Simulation summary

Sn₄O(PO₄)₂ (space group I4̄, #82) / r2SCAN+rVV10 / magnetic moment per formula unit 0.00 μB